Calculated properties

At the PBEsol level, cubic BaSiBr6 (space group Fm-3m, No. 225) (remark: without LO-TO splitting) shows an ω_max(Γ) of 317 1/cm.